Formula	Space group	System	Functional	N(E) within ~0.2 eV of EF [states/eV per atom]	Energy difference ΔE with respect to the unstrained lattice [meV/atom]	Average in-plane normal stress (+ tensile, − compressive) [GPa]
YGe2	I41/amd, No. 141	-1% biaxial strain in the (001) plane	LDA	0.330	2.211	-1.783